DFT results

At the r2SCAN meta-GGA level, YHf3N in Pm-3m shows a conventional cell volume (Z = 1) of 96.75 Å³.

According to SevenNet-0 (machine-learned potential), CaLi4P2 in R-3m has a conventional cell volume (hexagonal axes, 21 atoms) of 350.4 Å³ and a volume per atom of 16.69 Å³.

According to r2SCAN meta-GGA, ordered Ca0.2Sr0.8 in R-3m, rhombohedral has a conventional cell volume (hexagonal axes) of 809.9 Å³ and a number of atoms in the cell of 15.

According to r2SCAN meta-GGA, Y5Ni2Si7 in Amm2, orthorhombic has a conventional cell volume (28 atoms) of 544.9 Å³.

According to DFT (PBEsol), SnGe2SSe2 in P3m1, trigonal has a conventional cell volume (6 atoms) of 134.5 Å³.

At the DFT (PBEsol) level, Ca2Cu2ZnO2S2 in I4/mmm shows a conventional cell volume (18 atoms) of 255.6 Å³.

At the r2SCAN meta-GGA level, YZnAlSi in Pmm2, orthorhombic shows a conventional cell volume (Z = 1) of 77.52 Å³.

According to PET-OMat-S+D3(BJ) (machine-learned potential), zinc-blende HgTe has a conventional cell volume of 281.4 Å³ and a number of atoms in the cell of 8.

According to r2SCAN+U, LiCr(CO3)2 in R-3 has a conventional cell volume (hexagonal axes, Z = 3) of 270.9 Å³.

According to MACE-MPA-0 (machine-learned potential), CrZn6Ga6 in C2/m has a conventional cell volume of 427.5 Å³, a number of formula units Z of 2 and a volume per atom of 16.44 Å³.

According to DFT (PBE), AgCu3O2 in R-3m has a conventional cell volume (hexagonal axes) of 264.1 Å³ and a number of formula units Z of 3.

According to r2SCAN+D3(BJ), C16H16N2Se4 in P-1 has a conventional cell volume (38 atoms) of 421.3 Å³ and a volume per atom of 11.09 Å³.